Simulation summary

- hexagonal C4H12BrP (P63mc): r²SCAN+rVV10 energy above the ground-state hull 0.0 meV per atom, cohesion energy 3.84 eV per atom, mass density 1.40 g cm⁻³
- monoclinic Hg2MgZn3S4Se2 (Pm): r²SCANh calculated band gap Eg 1.18 eV
- orthorhombic TiRu2RhAl2 (Cmmm): MACE-MPA-0 (machine-learned potential) softest optical mode frequency at q = 0 (negative if unstable) 137.3 cm^-1
- orthorhombic Mg14ZnVO16 (Pmmm): r²SCAN+U Vzz(Zn) -0.98 ×10²¹ V/m², EFG asymmetry (Zn) 0.92, magnitude of CQ(Zn) 2.89 MHz, highest nuclear quadrupole resonance frequency of zinc 0.774 MHz, Vzz(V) -0.89 ×10²¹ V/m², EFG asymmetry (V) 0.32
- monoclinic Zr3Te (P21/m): DFT-r2SCAN Vzz(Te) -9.66 ×10²¹ V/m², EFG asymmetry (Te) 0.63
- ScHf5N5 (C2/m): DFT-r2SCAN imaginary part of the interband dielectric function at 3 eV 8.3, imaginary part of the interband dielectric function at 5 eV 5.3
- tetragonal MgYSn2 (I-42m), neutral magnesium-on-yttrium antisite (12-fold site), pure-element reservoirs, 32-atom supercell: r²SCAN+rVV10 energy of formation 2.47 eV
- trigonal MgCd4ZnS6 (P3m1): DFT-r2SCAN formation energy -0.98 eV per atom